[HSE06 with spin–orbit coupling] Cu2ZnSiTe2Se2 [C2, No. 5], hole carriers: (PF/τ)_max (300 K) = 8.2 ×10¹⁰ W/(m K² s), (PF/τ)_max (600 K) = 31 ×10¹⁰ W/(m K² s), (PF/τ)_max (900 K) = 56 ×10¹⁰ W/(m K² s)
[r2SCAN] Sc3ZrPt2 [Pmc2_1, No. 26]: principal component of the electric field gradient at the zirconium site = -3.38 ×10²¹ V/m², electric field gradient asymmetry η at the zirconium nucleus = 0.66, magnitude of the Zr quadrupole coupling constant = 14.4 MHz, highest-frequency Zr NQR line = 4.03 MHz
[r2SCAN with spin–orbit coupling] Zn2Sn2AsP3 [C2] (remark: The undoped crystal's own electrons and holes change the coefficient by 10 μV/K or more up to 10¹⁸ per cm³ at 900 K, and the second set's often at heavier doping and lower temperature too. Those values hang on the gap, and on giving electrons and holes the same relaxation time. r2SCAN usually makes a gap too narrow. HSE06 gives these bands a gap of 1.37 eV): intrinsic σ/τ along the most conductive axis at 600 K = 0.00030 ×10¹⁸ per Ω m s, intrinsic σ/τ along the most conductive axis at 900 K = 0.014 ×10¹⁸ per Ω m s, second-highest principal conductivity over scattering time at 600 K without doping = 0.00028 ×10¹⁸ per Ω m s, second-highest principal conductivity over scattering time at 900 K without doping = 0.013 ×10¹⁸ per Ω m s, undoped σ/τ along the least conducting axis at 600 K = 0.00025 ×10¹⁸ per Ω m s, undoped σ/τ along the least conducting axis at 900 K = 0.012 ×10¹⁸ per Ω m s
[r2SCAN+rVV10] Na2TlAsBr6 [R3, No. 146]: ΔEf = -1.05 eV per atom
[r2SCAN with HSE06 band edges] Hf3Si2 on diamond(001) (remark: this method failed its lab check): electron injection barrier = 3.69 eV, hole injection barrier = 1.61 eV
[r2SCAN] UBC [Cmcm]: ΔEf = -0.52 eV per atom
[r2SCAN] Y3MgAu2 [P4/mmm, No. 123]: dNN(Y–Au) = 3.04 angstrom, dNN(Y–Mg) = 3.33 angstrom
[phonons at Γ and the response to a field (r2SCAN)] BiRhSe [P2_13, No. 198]: total (electronic + ionic) dielectric constant passed to AMSET = 35.0, effective POP energy = 20 meV
[HSE06] K4CeU3S8 [R-3m, No. 166]: calculated band gap = 0.38 eV
[r2SCAN with HSE06 band edges] HfSi deposited on Si(111), with interfacial Y (remark: this method failed its lab check): electron injection barrier = 0.32 eV, hole injection barrier = 0.80 eV
[r2SCAN+rVV10 with HSE06 band edges] YScSe3 [C2/m, No. 12], Zr-on-Sc substitution, 2a (0, 0, 0), allowed μi giving the lowest defect ΔHf: defect formation energy ΔHD,q (q = +1, EF = EV) = -1.01 eV, defect formation energy ΔHD,q (q = 0, EF = EV) = 0.24 eV, defect formation energy ΔHD,q (q = -1, EF = EV) = 1.89 eV, defect formation energy ΔHD,q (q = -2, EF = EV) = 3.98 eV
[r2SCAN+rVV10] Pnma TiSi(110)/F-43m BeSe(110): minimum distance across the interface d_min = 2.30 angstrom, interfacial dipole shift = 0.134 eV
[optPBE-vdW] Ir5Ag [P4/mmm, No. 123]: bulk modulus B0 = 251 GPa
[r2SCAN+rVV10 shifted to the HSE06 gap] EuPSe3 [P2_1/c, No. 14]: calculated E_onset − Eg = 0.05 eV, threshold energy for direct absorption of 10 per micrometer = 2.37 eV, α at 589 nm (direct transitions only) = 0.00 per μm, ideal solar cell efficiency η (thickness L = 0.5 μm, direct absorption) = 18.4 %
[r2SCAN with spin–orbit coupling] CdSnAsP [R3m, No. 160], n-type carriers (remark: The undoped crystal's own electrons and holes change the coefficient by 10 μV/K or more up to 10¹⁹ per cm³ at 300 K, up to 10²⁰ at 600 K and up to 10²⁰ at 900 K, and the second set's often at heavier doping and lower temperature too. Those values hang on the overlap, and on giving electrons and holes the same relaxation time. r2SCAN can close a real gap. HSE06 gives these bands a gap of 0.05 eV): S at carrier concentration 1e+18 cm⁻³ and T = 900 K = -53 uV/K, S at carrier concentration 1e+19 cm⁻³ and T = 900 K = -59 uV/K, S at carrier concentration 1e+20 cm⁻³ and T = 900 K = -105 uV/K, S at carrier concentration 1e+21 cm⁻³ and T = 900 K = -76 uV/K
[r2SCAN+rVV10 shifted to the HSE06 gap] Sr3Ac2UP6 [C2/m]: calculated E_onset − Eg = 0.14 eV, threshold energy for direct absorption of 10 per micrometer = 1.74 eV, α at 589 nm (direct transitions only) = 30 per μm, ideal solar cell efficiency η (thickness L = 0.5 μm, direct absorption) = 29.0 %
[r2SCAN] Sc2Ru5SnB2 [P4/mbm, No. 127]: calculated band gap with SOC = 0.00 eV
[HSE06] HgZnSe2(110) surface [Pna2_1, No. 33], ZnSe-terminated, with ZnSe beneath, from the bulk band edges: VBM depth below vacuum = 6.00 eV
[r2SCAN] Cs2Cu3ZnF12 [R-3m, No. 166]: magnetization = 0.067 T, spin polarisation P(EF) = 51 %
[r2SCAN+rVV10] diniobium pentoxide [P-1, No. 2], pressurized to 4 GPa: effective mass of electrons = 1.05 m₀; vs lab value: Nb2O5 (phase not stated) at ambient pressure: electron mass = 3 m_e (density-of-states)
[r2SCAN] C15 ScCo2: net magnetization = 0.70 μ_B/atom
[r2SCAN+rVV10] Pd2Bi3 [R-3c, No. 167]: principal component of the electric field gradient at the palladium site = -2.99 ×10²¹ V/m², electric field gradient asymmetry η at the palladium nucleus = 0.00, magnitude of the Pd quadrupole coupling constant = 47.6 MHz, highest-frequency Pd NQR line = 14.3 MHz, principal component of the electric field gradient at the bismuth site = 31.1 ×10²¹ V/m², electric field gradient asymmetry η at the bismuth nucleus = 0.55
[r2SCAN] Ca3AlN [Pm-3m, No. 221]: mean atomic volume = 23.4 A^3/atom
[r2SCAN] SrNi [Cmcm]: ε″ (interband, 0.5 eV) = 27, ε″ (interband, 0.75 eV) = 22, ε″ (interband, 1 eV) = 20, ε″ (interband, 1.25 eV) = 17, ε″ (interband, 1.5 eV) = 16, ε″ (interband, 2 eV) = 15